DFT results

Compound & Symmetry & Functional & Remark & Result \\
\hline
NaBi₃O₄Cl₂ & Amm2 & rev-vdW-DF2 & - & cell volume V (20 atoms) 372.0 Å³ \\
Pd₄Se & Fdd2 & DFT (r2SCAN) & - & volume of the conventional unit cell 638.8 Å³; number of formula units Z 8 \\
TiNbMo₆ & Amm2 & DFT (r2SCAN) & - & conventional cell volume 253.8 Å³; number of formula units Z 2 \\
Ca₃Pb & Pm3̄m & DFT (PBEsol) & - & unit cell volume (4 atoms) 124.4 Å³; volume per atom 31.11 Å³ \\
Ni & Fm-3m & DFT (PBE) & - & volume of the conventional unit cell 43.60 Å³; number of atoms in the cell 4 \\
CsHgSbSe₃ & P2₁/c & r2SCAN+rVV10 & - & cell volume 783.4 Å³; number of atoms in the cell 24 \\
In₄TeSeS₂ & P3m1 & r2SCAN+D3(BJ)+SOC & - & unit cell volume 235.0 Å³; number of atoms in the cell 8 \\
Rb3LaBr6 & R-3 & DFT (r2SCAN) & - & volume of the unit cell (hexagonal axes) 1325 Å³; number of formula units Z 3 \\
SrGeN & P4/nmm & hybrid DFT (HSE06) & - & volume of the unit cell (Z = 2) 110.7 Å³; volume per atom 18.46 Å³ \\
Ca3BiBO3 & P63/mmc & DFT (PBE) & - & cell volume V 304.5 Å³; number of formula units Z 2 \\
NaAuTe & P6₃/mmc & DFT (r2SCAN) & - & unit cell volume 160.2 Å³; number of atoms in the cell 6 \\
Te & C2/m & PBE+D3(BJ) & - & unit cell volume 186.4 Å³; number of atoms in the cell 6 \\
Zr4CN3 & R-3m & r2SCAN+rVV10 & - & volume of the unit cell (hexagonal axes) 294.2 Å³; number of atoms in the cell 24 \\
Sn₄Si₇Ge & Cm & PBE+D3(BJ) & - & unit cell volume 596.5 Å³; number of atoms in the cell 24 \\
NbZr3N4 & P4/mmm & DFT (r2SCAN) & - & volume of the unit cell (Z = 1) 93.84 Å³ \\
Ga3Sb2P & Imm2 & r2SCAN+D3(BJ) & - & unit cell volume (12 atoms) 303.3 Å³ \\
Cs₂Li₄BrCl₅ & I4̄2m & DFT (LDA) & - & volume of the unit cell (24 atoms) 571.4 Å³ \\
Mg₃SiO₅ & R3m & DFT (PBE) & - & volume of the unit cell (hexagonal axes, 81 atoms) 905.9 Å³; volume per atom 11.18 Å³ \\
Ir₄YBiO₁₂ & C2/m & DFT (PBEsol) & doubtful & unit-cell volume 446.1 Å³; number of atoms in the cell 36 \\
Ba₂La₂Bi₃ & R3̄m & r2SCAN+rVV10 & - & conventional cell volume (hexagonal axes, Z = 3) 949.2 Å³ \\
Ti2Ta2C3 & P-1 & hybrid DFT (HSE06) & - & unit-cell volume 83.28 Å³; number of formula units Z 1 \\
Mg2Sn2GeO8 & C2 & SevenNet-l3i5 (machine-learned potential) & - & unit cell volume 317.0 Å³; number of formula units Z 2 \\
ScAuTi2O6 & I-42m & optB88-vdW & - & cell volume (Z = 2) 221.6 Å³ \\
niobium monophosphide & I4₁md & DFT (r2SCAN) & - & unit cell volume (Z = 4) 127.8 Å³ \\
Ruddlesden-Popper distrontium titanate & - & DFT (PBE) & - & volume of the conventional unit cell 195.5 Å³; number of atoms in the cell 14; volume per atom 13.97 Å³ \\
VCr₃Se₃S₃ & P1 & r2SCAN+rVV10 & not the ground state & unit cell volume 187.0 Å³; number of formula units Z 1 \\
Ba₃NiRu₂Ir₃As₆ & F222 & PET-OMat-S (machine-learned potential) & - & cell volume V 1304 Å³; number of atoms in the cell 60 \\
MgPd₇ & Fm3̄m & DFT (r2SCAN) & - & volume of the unit cell 480.0 Å³; number of atoms in the cell 32; volume per atom 15.00 Å³ \\
ScHfRhPt & F-43m & DFT (PBEsol) & - & unit cell volume 273.6 Å³; number of atoms in the cell 16 \\
CdZnTe₂ & R3m & PBEsol+D3(BJ) & - & unit cell volume (hexagonal axes) 358.4 Å³; number of atoms in the cell 12 \\
GeSi₁₁ & C2 & Tersoff (force field) & - & volume of the conventional unit cell 485.6 Å³; number of formula units Z 2; volume per atom 20.23 Å³ \\
PSeBr & R3m & rev-vdW-DF2 & - & cell volume (hexagonal axes, 9 atoms) 216.6 Å³ \\